r²SCAN+rVV10 run on La4Bi2Te (I-42d, #122) (remark: metallic, and in good metals electrons carry most of the heat) finished: ratio of bulk modulus to shear modulus = 2.03, longitudinal sound velocity = 3.46 km/s, transverse speed of sound = 1.89 km/s, average sound velocity = 2.10 km/s, θD = 195 K, minimum lattice thermal conductivity = 0.39 W/mK
r²SCAN run on CaYPt4 (F-43m, #216) (remark: metallic, and in good metals electrons carry most of the heat) finished: ratio of bulk modulus to shear modulus = 2.42, longitudinal sound velocity = 4.34 km/s, transverse speed of sound = 2.24 km/s, average sound velocity = 2.51 km/s, θD = 282 K, minimum lattice thermal conductivity = 0.70 W/mK
r²SCAN run on Sc4Ni3Au (R-3m, #166) (remark: metallic, and in good metals electrons carry most of the heat) finished: ratio of bulk modulus to shear modulus = 2.77, longitudinal sound velocity = 4.95 km/s, transverse speed of sound = 2.44 km/s, average sound velocity = 2.74 km/s, θD = 320 K, minimum lattice thermal conductivity = 0.84 W/mK
r²SCAN run on BiTiNbO6 (P1, #1) finished: ratio of bulk modulus to shear modulus = 1.97, longitudinal sound velocity = 5.69 km/s, transverse speed of sound = 3.13 km/s, average sound velocity = 3.49 km/s, θD = 437 K, minimum lattice thermal conductivity = 1.2 W/mK
r²SCAN run on Ir3PdSi4 (Pm) (remark: metallic, and in good metals electrons carry most of the heat) finished: ratio of bulk modulus to shear modulus = 2.08, longitudinal sound velocity = 5.49 km/s, transverse speed of sound = 2.97 km/s, average sound velocity = 3.32 km/s, θD = 406 K, minimum lattice thermal conductivity = 1.1 W/mK
r²SCAN run on ScPtZn2 (Pmmn, #59) (remark: metallic, and in good metals electrons carry most of the heat) finished: ratio of bulk modulus to shear modulus = 2.56, longitudinal sound velocity = 4.32 km/s, transverse speed of sound = 2.19 km/s, average sound velocity = 2.46 km/s, θD = 293 K, minimum lattice thermal conductivity = 0.78 W/mK
r²SCAN+U run on Ni2As2O7 (P1, #1) finished: ratio of bulk modulus to shear modulus = 2.11, longitudinal sound velocity = 6.28 km/s, transverse speed of sound = 3.38 km/s, average sound velocity = 3.78 km/s, θD = 499 K, minimum lattice thermal conductivity = 1.4 W/mK
r²SCAN run on LaMnN3 (P-1, #2) finished: ratio of bulk modulus to shear modulus = 2.27, longitudinal sound velocity = 5.29 km/s, transverse speed of sound = 2.79 km/s, average sound velocity = 3.12 km/s, θD = 389 K, minimum lattice thermal conductivity = 1.1 W/mK
r²SCAN run on Tm4O4(BO3)Cl (P21/c, #14) finished: ratio of bulk modulus to shear modulus = 2.29, longitudinal sound velocity = 4.92 km/s, transverse speed of sound = 2.58 km/s, average sound velocity = 2.89 km/s, θD = 363 K, minimum lattice thermal conductivity = 1.0 W/mK
r²SCAN run on NbNiRhPt (I-4m2, #119) (remark: metallic, and in good metals electrons carry most of the heat) finished: ratio of bulk modulus to shear modulus = 2.38, longitudinal sound velocity = 5.52 km/s, transverse speed of sound = 2.87 km/s, average sound velocity = 3.21 km/s, θD = 394 K, minimum lattice thermal conductivity = 1.1 W/mK
r²SCAN run on FePd2 (Immm, #71) (remark: metallic, and in good metals electrons carry most of the heat) finished: ratio of bulk modulus to shear modulus = 3.92, longitudinal sound velocity = 4.73 km/s, transverse speed of sound = 2.06 km/s, average sound velocity = 2.33 km/s, θD = 286 K, minimum lattice thermal conductivity = 0.84 W/mK
r²SCAN run on Cu4MnSi2S7 (C2) finished: ratio of bulk modulus to shear modulus = 2.46, longitudinal sound velocity = 5.80 km/s, transverse speed of sound = 2.98 km/s, average sound velocity = 3.33 km/s, θD = 379 K, minimum lattice thermal conductivity = 0.95 W/mK